Simulation summary

## LiAuSi2 in P-6m2
DFT-LDA results
remark: doubtful
lowest zone-center optical phonon frequency (negative if imaginary): 81.96 cm-1

## Y2RuCu3Ga4 in P-4m2
r2SCAN meta-GGA results
ρλ product along the least favorable axis: 48.7 ×10⁻¹⁶ Ω m²

## Li(100)/Ta4N5(001)
r2SCAN+rVV10 results
work per unit area to separate the interface into two free surfaces: 2.11 J/m²
shortest nearest-neighbour distance across the interface: 1.94 angstrom
work function of the film minus that of the substrate: 0.301 eV

## Na3Ga(PO4)2 in P-1
r2SCAN meta-GGA results
electron DOS effective mass: 0.52 m_e
effective DOS Nc (T = 300 K): 9.4e+18 per cm³
CB1–CB2 separation: 1.49 eV
valence-band density-of-states effective mass: 20 m_e
VB effective density of states at 300 K: 2.2e+21 per cm³
valence-band separation Ev1 − Ev2: 0.00 eV